1. Ga2Ni2Mg [P4/mbm, no. 127]: r2SCAN energy above the convex hull 70 meV atom⁻¹, cohesive energy Ec 3.66 eV/atom, density of states at the Fermi energy 0.29 per eV per atom, bare Sommerfeld coefficient 3.45 mJ/(mol K²), mass density 6.94 g cm⁻³
2. MgAg2GeS4 [Pmn21, no. 31]: r2SCAN molar heat capacity at constant volume at 50 K 62.4 J/(mol K), molar heat capacity at constant volume at 100 K 111.2 J/(mol K), molar heat capacity at constant volume at 200 K 162.4 J/(mol K), molar heat capacity at constant volume at 298 K 180.8 J/(mol K), molar heat capacity at constant volume at 600 K 194.4 J/(mol K), molar heat capacity at constant volume at 1000 K 197.6 J/(mol K)
3. BaSrSi [Pnma]: r2SCAN molar heat capacity at constant volume at 50 K 37.2 J/(mol K), molar heat capacity at constant volume at 100 K 58.8 J/(mol K), molar heat capacity at constant volume at 200 K 69.9 J/(mol K), molar heat capacity at constant volume at 298 K 72.6 J/(mol K), molar heat capacity at constant volume at 600 K 74.1 J/(mol K), molar heat capacity at constant volume at 1000 K 74.7 J/(mol K)
4. lanthanum formate (La(HCO2)3) [R3m, no. 160]: r2SCAN molar heat capacity at constant volume at 50 K 38 J/(mol K), molar heat capacity at constant volume at 100 K 101 J/(mol K), molar heat capacity at constant volume at 200 K 153 J/(mol K), molar heat capacity at constant volume at 298 K 178 J/(mol K), molar heat capacity at constant volume at 600 K 235 J/(mol K), molar heat capacity at constant volume at 1000 K 274 J/(mol K)